GaAlAs (Ga fraction 0.636) [F-43m], configurationally random alloy
functional: HSE06 hybrid DFT
theoretical electronic band gap: 1.85 eV

Sn2CoLa8 [C2/m]
functional: r2SCAN meta-GGA
single-crystal elastic constant C46: 0.8 GPa

YbCdGe [P-62m]
functional: r2SCAN meta-GGA
spectral reflectance R(λ) at 450 nm: 55 %
spectral reflectance R(λ) at 550 nm: 56 %
spectral reflectance R(λ) at 633 nm: 57 %
spectral reflectance R(λ) at 650 nm: 56 %

Sn5STe4 [R-3m], at 4 GPa
functional: PET-OMat-S (machine-learned potential)
volume: 28.7 Å³/atom